SrPaO2N (I4/mcm) | DFT (r2SCAN) | splitting of the top two valence bands: 1.16 eV
K2Co2PtO6 (C2/m) | r2SCAN+U | splitting of the top two valence bands: 0.11 eV
C9H10AsNO4 (P-1) | r2SCAN+rVV10 | splitting of the top two valence bands: 0.03 eV
C13H21Cl2FN2Pd (P-1) | r2SCAN+rVV10 | splitting of the top two valence bands: 0.05 eV